First-principles data

Calculations on La$_2$RhSi (R3m) with r2SCAN+rVV10 yield an atomisation energy per atom of 5.52 eV/atom and a crystallographic density D$_x$ of 5.84 g/cm³.
Calculations on ScNpTiO$_6$ (P4$_2$nm) with DFT-r2SCAN yield an atomisation energy per atom of 6.77 eV/atom, a crystallographic density D$_x$ of 6.33 g/cm³ and a ΔH$_f$ (incl. SOC) of -3.435 eV/atom.
With DFT-r2SCAN, we obtain for CsHg(CO$_3$)$_2$ (C2/c) an atomisation energy per atom of 4.58 eV/atom, a crystallographic density D$_x$ of 4.38 g/cm³ and a ΔH$_f$ (incl. SOC) of -1.241 eV/atom.
With AFQMC, we obtain for Ca$_2$SeS$_2$ (C2/m) an atomisation energy per atom of 4.186 eV/atom.
With r2SCAN+rVV10, we obtain for La$_{10}$Tc$_2$Br$_{15}$ (P$\bar{1}$) an atomisation energy per atom of 4.64 eV/atom and a crystallographic density D$_x$ of 4.87 g/cm³.
Calculations on PtU$_2$S$_4$ (Fdd2) with DFT-r2SCAN yield an atomisation energy per atom of 5.62 eV/atom and a crystallographic density D$_x$ of 8.87 g/cm³.
Calculations on SrCa8Mg2 (C2/m) with DFT-r2SCAN yield an atomisation energy per atom of 1.93 eV/atom and a crystallographic density D$_x$ of 1.67 g/cm³.
Calculations on Cu$_3$PuSe$_3$ (R$\bar{3}$) with DFT-r2SCAN yield an atomisation energy per atom of 4.00 eV/atom, a crystallographic density D$_x$ of 7.81 g/cm³ and a ΔH$_f$ (incl. SOC) of -0.773 eV/atom.
With r2SCAN+rVV10, we obtain for AgIBr (P$\bar{1}$) an atomisation energy per atom of 2.29 eV/atom, a crystallographic density D$_x$ of 5.75 g/cm³ and a ΔH$_f$ (incl. SOC) of -0.251 eV/atom.
With DFT-r2SCAN, we obtain for PdAuF$_5$ (C2/c) an atomisation energy per atom of 2.90 eV/atom, a crystallographic density D$_x$ of 6.02 g/cm³ and a ΔH$_f$ (incl. SOC) of -1.206 eV/atom.
Calculations on Ba7Ca5 (Cmmm) with DFT-r2SCAN yield an atomisation energy per atom of 2.02 eV/atom and a crystallographic density D$_x$ of 2.89 g/cm³.
Calculations on ThICl (P2$_1$/m) with r2SCAN+rVV10 yield an atomisation energy per atom of 4.69 eV/atom and a crystallographic density D$_x$ of 6.87 g/cm³.
With r2SCAN+rVV10, we obtain for K$_3$NaNp$_2$Te$_6$ (C2/m) an atomisation energy per atom of 3.65 eV/atom, a crystallographic density D$_x$ of 5.32 g/cm³ and a ΔH$_f$ (incl. SOC) of -1.244 eV/atom.
With r2SCAN+rVV10, we obtain for Na2Pb3NpSe6 (C2/m) an atomisation energy per atom of 3.83 eV/atom, a crystallographic density D$_x$ of 6.98 g/cm³ and a ΔH$_f$ (incl. SOC) of -1.048 eV/atom.
Calculations on Ba5Au2Sb (I4/mcm) with DFT-r2SCAN yield an atomisation energy per atom of 3.25 eV/atom and a crystallographic density D$_x$ of 6.43 g/cm³.
Calculations on PaBr$_{11}$ (P$\bar{1}$) with r2SCAN+rVV10 yield an atomisation energy per atom of 2.70 eV/atom, a crystallographic density D$_x$ of 4.33 g/cm³ and a ΔH$_f$ (incl. SOC) of -0.773 eV/atom.